First-principles data

- As2Bi4Se3 in P-3m1, #164: vdW-DF3-opt2 total spin moment 0.00 μB per formula unit
- chalcopyrite silver indium telluride: r2SCAN total spin moment 0.00 μB per formula unit